Computed values

## Ag2Mn2Fe(PO4)3 (C2)
derived from the RPA on the spins' coupling (on r2SCAN+U's orbitals) results
RPA stabilization energy of the lowest antiferro- or ferrimagnetic order over FM: 9.3 meV per magnetic atom